Crystal & Symmetry & Functional & Result \\
\hline
AgScS2 & P3m1 & DFT (PBEsol) & c13 64.84 GPa; c33 126.1 GPa; c44 13.88 GPa; isotropic Poisson ratio (VRH) 0.376; longitudinal acoustic velocity (polycrystalline average) 4.924 km s⁻¹; transverse wave speed c_T in a polycrystalline solid 2.197 km s⁻¹ \\
GaAsSe4 & P-42c & rVV10 & c13 10.57 GPa; c33 25.28 GPa; c44 8.06 GPa; isotropic Poisson ratio (VRH) 0.349 \\
Al4BP5 & I-4m2 & r2SCAN meta-GGA & c13 70.61 GPa; c33 177.6 GPa; c44 71.89 GPa; isotropic Poisson ratio (VRH) 0.252; estimated Vickers hardness (empirical correlation) 8.905 GPa; longitudinal acoustic velocity (polycrystalline average) 8.540 km s⁻¹ \\
KIrS2 & P-3m1 & DFT (PBEsol) & c13 39.56 GPa; c33 112.3 GPa; c44 31.36 GPa; isotropic Poisson ratio (VRH) 0.273; longitudinal acoustic velocity (polycrystalline average) 4.654 km s⁻¹; transverse wave speed c_T in a polycrystalline solid 2.599 km s⁻¹ \\
Cd3ZnSe4 & R3m & DFT (PBEsol) & c13 38.28 GPa; c33 92.47 GPa; c44 14.96 GPa; isotropic Poisson ratio (VRH) 0.355; longitudinal acoustic velocity (polycrystalline average) 3.711 km s⁻¹; transverse wave speed c_T in a polycrystalline solid 1.757 km s⁻¹ \\
ScAuS2 & R-3m & DFT-LDA & c13 71.42 GPa; c33 291.6 GPa; c44 6.02 GPa; isotropic Poisson ratio (VRH) 0.389 \\
La3CuPbS7 & P63 & r2SCAN meta-GGA & c13 45.65 GPa; c33 43.58 GPa; c44 29.67 GPa; isotropic Poisson ratio (VRH) 0.313; longitudinal acoustic velocity (polycrystalline average) 3.834 km s⁻¹; transverse wave speed c_T in a polycrystalline solid 1.999 km s⁻¹ \\